Simulation summary

## Eu2SiSe4 (P21)
r2SCAN meta-GGA results
density: 5.61 g/cm³
cohesive energy: 4.30 eV/atom

## Li2MgH4 (Imma)
r2SCAN meta-GGA results
density: 1.02 g/cm³
energy above competing phases: 14 meV/atom
cohesive energy: 2.40 eV/atom